First-principles data

* MgCd2O3 in Cmc21: r²SCAN static permittivity 8.7
* monoclinic chlorobenzoic acid in P2$_1$: r2SCAN+rVV10 calculated least direct gap 2.66 eV